Simulation summary

According to r2SCAN+rVV10, a-SiO2 on Si(111), slab 1 of 3 (remark: not checked against measurements) has an electronic contribution to the film's out-of-plane dielectric constant of 2.38. According to r2SCAN+rVV10, BiOCl(001) (P4/nmm) on RuO2(110) (P42/mnm) (remark: this method missed its lab check) has an electronic contribution to the film's out-of-plane dielectric constant of 4.76.